First-principles data

Compound & Space group & System & Theory & Remark & Substitution energy [eV] \\
\hline
Ti$_3$Co$_2$ & P4/mmm & iridium on the cobalt site (13-fold site), substituted fraction x = 1/16 & r²SCAN & doubtful & -1.42 \\
stannite-type Cu$_2$CdSnSe$_4$ & - & vanadium on the copper site, substituted fraction x = 1/8 & HSE & doubtful: it includes the strain energy of another functional's geometry & 0.29 \\
BiBr & P$\bar{1}$ & lead on the bismuth site (site 1 of 4), substituted fraction x = 1/16 & r2SCAN+D3(BJ) & - & -0.13 \\
2H-NbS$_2$ & - & selenium on the sulfur site, substituted fraction x = 1/16 & rVV10 & - & 0.49 \\